Simulation summary

Ti3Fe8Ge in R3m, no. 160
functional: DFT-r2SCAN
shortest Fe–Fe bond length: 2.40 angstrom
nearest-neighbour bond length d(Ti–Fe): 2.79 angstrom
nearest-neighbour bond length d(Fe–Ge): 2.80 angstrom

ZrCoGe3 in Cmmm, no. 65
functional: DFT-r2SCAN
nearest-neighbour bond length d(Co–Ge): 2.19 angstrom
nearest-neighbour bond length d(Zr–Ge): 2.96 angstrom

HfTa2Nb in Immm, no. 71
functional: DFT-r2SCAN
nearest-neighbour bond length d(Ta–Nb): 2.79 angstrom
nearest-neighbour bond length d(Hf–Nb): 2.93 angstrom

C14H20N2O10 in P-1, no. 2
functional: r2SCAN+rVV10
nearest-neighbour bond length d(H–O): 0.97 angstrom
nearest-neighbour bond length d(C–H): 1.08 angstrom
nearest-neighbour bond length d(C–O): 1.23 angstrom
nearest-neighbour bond length d(C–N): 1.39 angstrom

Ca5Co3Si4O16 in P-1, no. 2
functional: r2SCAN+U
nearest-neighbour bond length d(Si–O): 1.62 angstrom
nearest-neighbour bond length d(Co–O): 2.10 angstrom
nearest-neighbour bond length d(Ca–O): 2.29 angstrom

Rb3MoN3 in Cmcm
functional: DFT-r2SCAN
nearest-neighbour bond length d(Mo–N): 1.81 angstrom
nearest-neighbour bond length d(Rb–N): 2.93 angstrom

C18H26F12HgN2P2S2 in P-1, no. 2
functional: r2SCAN+rVV10
nearest-neighbour bond length d(H–C): 1.08 angstrom
shortest C–C bond length: 1.38 angstrom
nearest-neighbour bond length d(N–C): 1.49 angstrom
nearest-neighbour bond length d(P–F): 1.61 angstrom
nearest-neighbour bond length d(C–S): 1.77 angstrom
nearest-neighbour bond length d(Hg–S): 2.35 angstrom

Rh2Zn5 in Pbam, no. 55
functional: DFT-r2SCAN
shortest Zn–Zn bond length: 2.45 angstrom
nearest-neighbour bond length d(Rh–Zn): 2.54 angstrom

AgBiS2 in C2/c, no. 15
functional: DFT-r2SCAN
nearest-neighbour bond length d(Ag–S): 2.45 angstrom
nearest-neighbour bond length d(Bi–S): 2.63 angstrom

HfPd2Zn in Fm-3m, no. 225
functional: DFT-r2SCAN
nearest-neighbour bond length d(Hf–Pd): 2.75 angstrom
nearest-neighbour bond length d(Pd–Zn): 2.75 angstrom

Sn(SeO3)2 in Pa-3, no. 205
functional: DFT-r2SCAN
nearest-neighbour bond length d(Se–O): 1.71 angstrom
nearest-neighbour bond length d(Sn–O): 2.05 angstrom

BiPd2Te2 in P6_3/mmc, no. 194
functional: r2SCAN+rVV10
nearest-neighbour bond length d(Pd–Te): 2.71 angstrom
nearest-neighbour bond length d(Bi–Pd): 2.82 angstrom

Mg3Pd3AgZn2 in P-62m, no. 189
functional: DFT-r2SCAN
nearest-neighbour bond length d(Mg–Zn): 2.64 angstrom
nearest-neighbour bond length d(Mg–Ag): 2.68 angstrom
nearest-neighbour bond length d(Pd–Zn): 2.75 angstrom

NiRh2F12 in P-1, no. 2
functional: r2SCAN+U+rVV10
nearest-neighbour bond length d(Rh–F): 1.80 angstrom
nearest-neighbour bond length d(Ni–F): 1.97 angstrom

CaAgBiF6 in P4_2nm, no. 102
functional: DFT-r2SCAN
nearest-neighbour bond length d(Bi–F): 2.24 angstrom
nearest-neighbour bond length d(Ca–F): 2.26 angstrom
nearest-neighbour bond length d(Ag–F): 2.36 angstrom

Y3NiSn7 in Amm2, no. 38
functional: DFT-r2SCAN
nearest-neighbour bond length d(Ni–Sn): 2.45 angstrom
shortest Sn–Sn bond length: 2.92 angstrom
nearest-neighbour bond length d(Y–Sn): 3.17 angstrom